DFT results

PBEsol gives rhombohedral NbMnO3 (space group R-3) a density of electronic states g(E) within roughly 0.2 eV on either side of the Fermi level of 0.281 states/eV per atom, a DOS spin polarization near EF of -80.40 % and a maximum spin magnetic moment on a single atom of 4.058 Bohr magnetons.
r2SCAN+U predicts that monoclinic MoNaSi2O6 (space group C2/c) has a Mo 4d orbital occupancy per atom of 4.0, a band center ε_4d − E_VBM of occupied Mo states of -2.80 eV, a Si 3p orbital occupancy per atom of 0.9, a band center ε_3p − E_VBM of occupied Si states of -5.92 eV, an O 2p orbital occupancy per atom of 5.1 and a band center ε_2p − E_VBM of occupied O states of -4.24 eV.
r2SCAN+rVV10 predicts that amorphous Si0.256C0.744:H (14 at.% H, ρ = 2.324 g/cm³) (remark: a learned potential made the glass) has a harmonic phonon specific heat at 500 K of 1.18 J g⁻¹ K⁻¹ and a harmonic phonon specific heat at 600 K of 1.29 J g⁻¹ K⁻¹.
PBEsol predicts that Cs2LiOsC6N6 (space group Fm-3m) has an E_form of -0.12 eV atom⁻¹.
r²SCAN predicts that orthorhombic TiGaCuSe3 (space group Cmcm) has an interband part of Im ε(ω) at a photon energy of 3 eV of 10 and an interband part of Im ε(ω) at a photon energy of 5 eV of 11.
r2SCAN+U predicts that monoclinic MnH2S2O8 (space group P21/c) has an electric field gradient (EFG) Vzz at manganese nuclei of 1.71 ×10²¹ V/m², an EFG asymmetry parameter η at the Mn site of 0.30, a magnitude of e²qQ/h at the Mn site of 13.6 MHz, a max. NQR freq. (Mn) of 4.01 MHz, an electric field gradient (EFG) Vzz at hydrogen nuclei of 3.13 ×10²¹ V/m² and an EFG asymmetry parameter η at the H site of 0.16.
r2SCAN+rVV10 predicts that tetragonal CuCs2Br7 (space group I4/mmm) has a modulus of elasticity in shear of 7.9 GPa, a Young's modulus of 20.4 GPa, a lateral contraction ratio ν of 0.30, a mass density of 4.37 g/cm3, a bulk modulus (K) of 16.7 GPa and an elastic anisotropy (universal index) of 2.8.
r2SCAN+rVV10 predicts that orthorhombic Tl2GeO3 (space group Cmc21) has a NN Ge–O separation of 1.72 angstrom and a NN Tl–O separation of 2.49 angstrom.